DFT results

crystal, space group, theory, "upper-to-lower edge frequency ratio of the lowest phonon band gap (machine-learning potential, 1 if no gap)", ZPE (MLIP) [meV per atom], vibrational entropy at 298 K from a machine-learning potential [J/(mol K)]
Ba3FeWN5, Pnma, "PET-OMat, harmonic, on a structure that the potential relaxed and DFT didn't", 1.58, 53.6, 275
GaGeF7, Imma, "a learned potential, harmonic, on a structure that the potential relaxed and DFT didn't", 1.01, 63.3, 189.0